[DFT-r2SCAN] FeGe3ScY2 in C2/m: net magnetization = 0.00 μB per atom